## interface of AlSb0.875As0.125 with Ga0.8125Al0.1875Sb (substrate: AlSb0.875As0.125(001))
HSE06 + spin-orbit coupling results
conduction band offset of Ga0.8125Al0.1875Sb with respect to AlSb0.875As0.125: -0.276 eV
valence band offset of AlSb0.875As0.125 with respect to Ga0.8125Al0.1875Sb: -0.437 eV
calculated Eg(AlAs0.125Sb0.875): 1.518 eV
calculated Eg(Al0.1875Ga0.8125Sb): 0.805 eV

## interface of Al0.625In0.375As with AlSb0.1875As0.8125 (substrate: InP(110))
HSE06 + spin-orbit coupling results
conduction band offset of AlSb0.1875As0.8125 with respect to Al0.625In0.375As: 0.144 eV
valence band offset of Al0.625In0.375As with respect to AlSb0.1875As0.8125: -0.100 eV
calculated Eg(In0.375Al0.625As): 1.559 eV
calculated Eg(AlAs0.8125Sb0.1875): 1.603 eV